Simulation summary

BrClO2Sr2Zn (I4mm) | r2SCAN shifted to the HSE06 gap | long-wavelength limit of the optical refractive index n_∞: 1.87 | electronic dielectric constant: 3.50 | n at 589 nm: 1.90 | optical birefringence (λ → ∞): 0.017 | Δn(589 nm): 0.018 | Abbe number (ν_d): 39